DFT results

HSE06+D3 gives gallium aluminum arsenide (GaAl3As4) (P3m1) a cell volume (8 atoms) of 176.9 Å³.
MACE-MPA-0 (machine-learned potential) predicts that Mg2Si3GeO10 (P-1) has a volume of the unit cell (16 atoms) of 164.9 Å³.
MACE-MPA-0 (machine-learned potential) gives titanium phosphide (TiP) (P6_3/mmc) a unit-cell volume of 122.1 Å³ and a number of formula units Z of 4.
r2SCAN+U gives ErCu(TeO3)2Cl (P21/c) a volume of the conventional unit cell of 718.5 Å³, a number of formula units Z of 4 and a volume per atom of 16.33 Å³.
DFT (r2SCAN) predicts that CuAu-ordered CuInS2 (P-4m2) has a unit cell volume (Z = 1) of 84.86 Å³.
DFT (r2SCAN) predicts that TaWB (Fmmm) has a conventional cell volume (Z = 8) of 308.6 Å³.
r2SCAN+rVV10 gives RbKZrO3 (C2/c) a unit cell volume (24 atoms) of 455.3 Å³.
r2SCAN+rVV10 gives HfSn2S4Se2 (P-3m1) a unit cell volume (9 atoms) of 215.4 Å³.
DFT (r2SCAN) predicts that quaternary Heusler MnCoNiSn has a unit cell volume of 220.0 Å³ and a number of atoms in the cell of 16.
PET-OMAD-S (machine-learned potential) gives Pb4SeS3 (Pm-3m) a unit-cell volume of 211.4 Å³ and a number of formula units Z of 1.
SevenNet-0 (machine-learned potential) gives titanium vanadium niobium oxide (TiVNb2O8) (Immm) a unit cell volume (24 atoms) of 279.8 Å³.
DFT (r2SCAN) gives BaP2O6 (P1) a cell volume of 136.3 Å³, a number of formula units Z of 1 and a volume per atom of 15.15 Å³.
r2SCAN+rVV10 gives calcium bismuth fluoride (Ca3BiF4) (P4/mmm) a unit-cell volume (8 atoms) of 139.4 Å³.
DFT (r2SCAN) gives potassium gallium selenide (KGaSe2) (I-42d) a cell volume V of 461.6 Å³ and a number of formula units Z of 4.
hybrid DFT (HSE06) gives BiNbReO6 (R3) a conventional cell volume (hexagonal axes) of 376.9 Å³ and a number of atoms in the cell of 27.
DFT (r2SCAN) gives Ag16Cd7AuSi8O32 (P1) a unit cell volume (Z = 1) of 868.5 Å³.